DFT results

WNiP (P-62m, #189) was studied in BEEF-vdW, where its density of states within about 0.4 eV of the Fermi level equals 0.613 states/eV per atom. Within BEEF-vdW, LuCu6O8 (I4/mmm) is found to have a density of states within about 0.4 eV of the Fermi level of 0.478 states/eV per atom. Ca₆AgAuSn₄ (I4/mmm, #139) was studied in DFT (PBEsol), where its density of states within about 0.4 eV of the Fermi level equals 0.457 states/eV per atom. Within AM05, Ti₂Ru₂CoCuAl₂ (P-4m2, #115) (P-4m2 ordering, 33% unlike pairs) is found to have a density of states within about 0.4 eV of the Fermi level of 0.399 states/eV per atom. Ta3Nb5N8 (P-6m2) (P-6m2 order with 19% unlike pairs) was studied in DFT (r2SCAN), where its density of states within about 0.4 eV of the Fermi level equals 0.095 states/eV per atom and its energy relative to the P3m1 order equals -0.735 meV/atom. Within hybrid DFT (HSE06), Rh incorporated on the Si sublattice in pentaniobium trisilicide (P6₃/mcm, #193) (1 of 12 replaced) is found to have a density of states within about 0.4 eV of the Fermi level of 0.481 states/eV per atom. Pt₁₀AlGaAs₂ (I4/mmm, #139) (in the unit cell of Ni₁₀AlGaAs₂) was studied in SCAN, where its density of states within about 0.4 eV of the Fermi level equals 0.127 states/eV per atom. CaTl₂Te₄ (Cccm, #66) (in the unit cell of CaIn₂Te₄) was studied in DFT-LDA, where its density of states within about 0.4 eV of the Fermi level equals 0.254 states/eV per atom. A neutral Co-site vacancy (next to 2 Co and 10 Pt) in Co₃Pt₁₃ (Amm2, #38) (32-atom host supercell) was studied in DFT (PBEsol), where its density of states within about 0.4 eV of the Fermi level equals 1.378 states/eV per atom, its spin polarisation near the Fermi level equals -28.56 %, its net spin moment of the cell equals 16.81 μB and its largest spin moment on one atom equals 2.150 μB. Within HISS, Pd₃Pt₃Cu₄ (P2/m, #10) (superlattice with a 1 + 1 repeat) is found to have a density of states within about 0.4 eV of the Fermi level of 0.495 states/eV per atom. InGa₅N₄As₂ (P1, #1) was studied in HLE17, where its density of states within about 0.4 eV of the Fermi level equals 0.044 states/eV per atom. A neutral Si-site vacancy in BaCuSi (P4/nmm, #129) (24-atom host supercell) was studied in DFT (PBEsol), where its density of states within about 0.4 eV of the Fermi level equals 0.585 states/eV per atom. Within SCAN+rVV10, Ti3SiCN (P-3m1) is found to have a density of states within about 0.4 eV of the Fermi level of 0.323 states/eV per atom. Within DFT (r2SCAN), a neutral Ni-site vacancy (site 2 of 2) in HfTaNi₆ (P-6m2, #187) (24-atom host supercell) is found to have a density of states within about 0.4 eV of the Fermi level of 0.476 states/eV per atom. Within MVS, Ti₄HfGe₃ (I4/mcm, #140) is found to have a density of states within about 0.4 eV of the Fermi level of 0.756 states/eV per atom. Within r2SCAN+D3(BJ)-ATM, the neutral O interstitial in TiMo₂SiC₄ (P3m1, #156) (32-atom host supercell) is found to have a density of states within about 0.4 eV of the Fermi level of 0.258 states/eV per atom. ZrV2O6 (Cm) (spins up-up-down) was studied in WC, where its density of states within about 0.4 eV of the Fermi level equals 0.597 states/eV per atom, its spin polarisation near the Fermi level equals 24.01 %, its largest spin moment on one atom equals 0.814 μB and its energy relative to the parallel start equals 74.91 meV per V atom. LuScCu₂Si₂ (P-6m2, #187) was studied in DFT (PBEsol), where its density of states within about 0.4 eV of the Fermi level equals 0.418 states/eV per atom. Within DFT (PBEsol), a neutral Ge-site vacancy (next to 4 Ir and 5 Ni) in IrNi₃Ge₂ (Pmc2₁, #26) (24-atom host supercell) is found to have a density of states within about 0.4 eV of the Fermi level of 0.704 states/eV per atom. Within DFT (PBEsol), Sc incorporated on the Ta sublattice in Ta₂VRh (P4₂/mmc, #131) (1 of 16 replaced) is found to have a density of states within about 0.4 eV of the Fermi level of 0.837 states/eV per atom. A neutral Zn-site vacancy (next to 3 Pd and 9 Zn) in PdZn₅ (P-62m, #189) (36-atom host supercell) was studied in HISS, where its density of states within about 0.4 eV of the Fermi level equals 0.230 states/eV per atom. Within r2SCAN+SOC, LaRhNiAl2 (Cmme) is found to have a density of states within about 0.4 eV of the Fermi level of 0.601 states/eV per atom. Within DFT-LDA, Cr4TlGa (P4/nmm) is found to have a density of states within about 0.4 eV of the Fermi level of 1.055 states/eV per atom and a largest spin moment on one atom of 0.000 μB. Within MN12-L, a neutral Ga vacancy in ScNi4Ga (F-43m) (24-atom cell) is found to have a density of states within about 0.4 eV of the Fermi level of 0.708 states/eV per atom. Na3Pt10Si5 (R32) was studied in MN15-L, where its density of states within about 0.4 eV of the Fermi level equals 0.325 states/eV per atom. Within hybrid DFT (HSE06), TaAlB (Cmcm) is found to have a density of states within about 0.4 eV of the Fermi level of 0.260 states/eV per atom. Within MS-B86bl, Ag₅Al (Pmmn, #59) is found to have a density of states within about 0.4 eV of the Fermi level of 0.289 states/eV per atom. Within DFT-LDA, SrPt₂As₂(010) surface (P2₁/c, #14) (film 6.7 angstroms in thickness) is found to have a density of states within about 0.4 eV of the Fermi level of 0.585 states/eV per atom. CaMgCu (Pbcm, #57) was studied in vdW-DF2, where its density of states within about 0.4 eV of the Fermi level equals 0.544 states/eV per atom. PdCd₂Au (Fmmm, #69) was studied in DFT (PBEsol), where its density of states within about 0.4 eV of the Fermi level equals 0.346 states/eV per atom and its highest zone-centre vibration of the computed cell equals 173.5 cm⁻¹. HfIrRhSn (I-4m2) was studied in DFT (r2SCAN) (remark: doubtful: the average over energy may be far from the value at the Fermi level itself, and can even change the other way), where its density of states within about 0.4 eV of the Fermi level equals 0.366 states/eV per atom. Mg₃Sc₄Cu (P4/mmm, #123) was studied in optPBE-vdW, where its density of states within about 0.4 eV of the Fermi level equals 1.095 states/eV per atom.